DFT results

Formula; Space group; System; Theory; Remark; Resistivity at 300 K [μΩ cm]; observed
orthorhombic Ti2S; #58; -; PBEsol; -; 84; resistivity 300 μΩ cm (293 K)
VTaNb; P3m1; on the lattice of TiTaNb; r2SCAN; doubtful; 53; -
La2ZnSi; Fm-3m; on the lattice of La2AgSi; r2SCAN; -; 47; -
orthorhombic RhAs; #62; -; PBEsol; -; 53; -